| compound | symmetry | theory | unit cell volume [Å³] | number of formula units Z |
|---|---|---|---|---|
| Ga4WO6Se2 | Pm | r2SCAN+rVV10 | 336.7 | 2 |
| Tl2GeS4 | C2/m | r2SCAN+rVV10 | 740.0 | 4 |